Computed values

Compound; Symmetry; Theory; Result
monoclinic SrMg; No. 12; DFT-r2SCAN; "field gradient Vzz (Sr) -1.23 ×10²¹ V/m²; field gradient's asymmetry (Sr) 0.02; quadrupole coupling size (Sr) 9.10 MHz; highest NQR line (Sr) 1.52 MHz; field gradient Vzz (Mg) -0.21 ×10²¹ V/m²; field gradient's asymmetry (Mg) 0.92"
monoclinic Li4Ni3Mn(PO4)4; No. 6; r²SCAN+U; "field gradient Vzz (Mn) 3.04 ×10²¹ V/m²; field gradient's asymmetry (Mn) 0.30; quadrupole coupling size (Mn) 24.3 MHz; highest NQR line (Mn) 7.16 MHz"
rhombohedral CaZrO3; No. 161; DFT-r2SCAN; "field gradient Vzz (Ca) 2.81 ×10²¹ V/m²; field gradient's asymmetry (Ca) 0.00; quadrupole coupling size (Ca) 2.77 MHz; highest NQR line (Ca) 0.594 MHz; field gradient Vzz (Zr) 3.07 ×10²¹ V/m²; field gradient's asymmetry (Zr) 0.00"
rhombohedral MnRh4Sn2; No. 166; DFT-r2SCAN; "field gradient Vzz (Mn) 0.08 ×10²¹ V/m²; field gradient's asymmetry (Mn) 0.00; quadrupole coupling size (Mn) 0.648 MHz; highest NQR line (Mn) 0.195 MHz; field gradient Vzz (Sn) 1.01 ×10²¹ V/m²; field gradient's asymmetry (Sn) 0.00"
orthorhombic Y2InAl; No. 38; DFT-r2SCAN; "field gradient Vzz (In) 4.11 ×10²¹ V/m²; field gradient's asymmetry (In) 0.90; quadrupole coupling size (In) 76.7 MHz; highest NQR line (In) 11.9 MHz; field gradient Vzz (Al) 0.92 ×10²¹ V/m²; field gradient's asymmetry (Al) 0.45"
orthorhombic LaZn2Al; No. 38; DFT-r2SCAN; "field gradient Vzz (Al) -0.93 ×10²¹ V/m²; field gradient's asymmetry (Al) 0.53; quadrupole coupling size (Al) 3.30 MHz; highest NQR line (Al) 0.943 MHz"
K2AgBaBr5; Cmc21; r²SCAN+rVV10; "field gradient Vzz (Ag) 9.13 ×10²¹ V/m²; field gradient's asymmetry (Ag) 0.34; field gradient Vzz (Ba) 2.11 ×10²¹ V/m²; field gradient's asymmetry (Ba) 0.20; quadrupole coupling size (Ba) 12.1 MHz; highest NQR line (Ba) 6.07 MHz"
Hf4NiGe; I422; DFT-r2SCAN; "field gradient Vzz (Hf) 11.2 ×10²¹ V/m²; field gradient's asymmetry (Hf) 0.19; quadrupole coupling size (Hf) 912 MHz; highest NQR line (Hf) 195 MHz; field gradient Vzz (Ni) -1.66 ×10²¹ V/m²; field gradient's asymmetry (Ni) 0.00"